Simulation summary

HSE06 gives CaAsP2 [P-1] a volume of the conventional unit cell of 171.9 Å³ and a number of formula units Z of 2.
PET-OMat-S (machine-learned potential) predicts that Sr2IrPdO6 [I4/m] has a volume of the unit cell (Z = 2) of 266.3 Å³.
r2SCAN predicts that Sm₃RhTe₂ [C2/m, #12] has a volume of the unit cell of 701.5 Å³ and a number of atoms in the cell of 24.
PBEsol gives Hf4SiP [I422] a unit cell volume of 211.8 Å³ and a number of formula units Z of 2.
HSE06 predicts that SrMgCu₂Zn₂ [P3̄m1, #164] has a unit cell volume of 121.1 Å³, a number of formula units Z of 1 and a volume per atom of 20.18 Å³.
HSE06+D3 gives fcc Kr a unit cell volume of 222.4 Å³ and a number of atoms in the cell of 4.
PET-OMAD-S (machine-learned potential) gives TaNbC₂ [R3̄m, #166] a cell volume V (hexagonal axes) of 263.7 Å³ and a number of formula units Z of 6.
HSE03 predicts that CaNi2InZn2 [P-3m1] has a unit cell volume (Z = 1) of 107.1 Å³ and a volume per atom of 17.86 Å³.
PBE gives Pb2ZrTiO6 [P4/mmm] a volume of the unit cell (10 atoms) of 135.7 Å³ and a volume per atom of 13.57 Å³.
PBEsol0 predicts that LiBa2CuO4 [P4/mmm] has a cell volume V (8 atoms) of 117.5 Å³.
r2SCAN predicts that scheelite HoVO₄ has a volume of the conventional unit cell (Z = 4) of 278.4 Å³.
r2SCAN+rVV10 gives C₁₀H₂₄AlNO [P1̄, #2] a volume of the unit cell (Z = 2) of 585.3 Å³ and a volume per atom of 7.910 Å³.
PET-OMat-S (machine-learned potential) predicts that TiTaNb₂Co₄ [Amm2, #38] has a unit cell volume of 223.8 Å³ and a number of atoms in the cell of 16.
PET-OMAD-S+D3(BJ) (machine-learned potential) gives CaSeO₄ [I4₁/a, #88] a cell volume of 287.2 Å³ and a number of atoms in the cell of 24.
r2SCAN gives Li₈Zr₅S₁₄ [C2/m, #12] a volume of the conventional unit cell of 1001 Å³ and a number of atoms in the cell of 54.
r2SCAN gives TiVAl2 [P4/mmm] a unit cell volume of 61.44 Å³ and a number of atoms in the cell of 4.
LDA gives InGaAl₂Se₆ [Cm, #8] a unit cell volume of 528.6 Å³ and a number of formula units Z of 2.
r2SCAN+rVV10 predicts that PdTeSe₄ [C2/m, #12] has a cell volume V of 290.3 Å³, a number of atoms in the cell of 12 and a volume per atom of 24.19 Å³.
PBEsol predicts that Na₃BN₂ [P2₁/c, #14] has a cell volume V of 328.1 Å³, a number of atoms in the cell of 24 and a volume per atom of 13.67 Å³.
r2SCAN predicts that Cd2SSe [P3m1] has a unit cell volume of 108.4 Å³, a number of atoms in the cell of 4 and a volume per atom of 27.09 Å³.
HISS predicts that FrInSe2 [R-3m] has a unit cell volume (hexagonal axes) of 369.0 Å³, a number of atoms in the cell of 12 and a volume per atom of 30.75 Å³.
HSE06 gives Mg₅S₃Te₂ [Immm, #71] a unit cell volume of 417.8 Å³, a number of formula units Z of 2 and a volume per atom of 20.89 Å³.
r2SCAN+rVV10 predicts that Mn₂Ru₄Al₃In₃ [I4/mmm, #139] has a unit cell volume of 363.5 Å³ and a number of atoms in the cell of 24.
HSE06 predicts that Tb₂B [R3̄m, #166] has a cell volume V (hexagonal axes) of 228.6 Å³ and a number of atoms in the cell of 9.